Simulation summary

## Tl2MnCl2F2 in I4/mmm
r2SCAN+U+rVV10 results
Neel temperature: 20 K
mean field temperature: 51 K
Curie Weiss temperature: -55 K
magnon bandwidth: 5.3 meV
fastest magnon speed: 2.5 km/s

## trigonal ZrPt3S8 in P-3m1, no. 164
r2SCAN+rVV10 results
lowest optical phonon at the zone centre (negative if imaginary): 23.53 cm⁻¹

## α-Hf2O(PO4)2 in C2/m
r2SCAN meta-GGA results
electron density of states mass: 3.5 m_e
effective density of conduction states at 300 K: 1.6e+20 per cm³
distance to the next conduction band: 0.16 eV
hole mass: 4.2 m_e
hole density of states mass: 6.8 m_e
effective density of valence states at 300 K: 4.4e+20 per cm³

## rhombohedral CaSb2Te4 in R-3m, no. 166, temperature: 600, bands: hse06, carriers: holes, doping: 19
perturbation theory (r2SCAN) results
electronic permittivity, as AMSET was given it: 17.1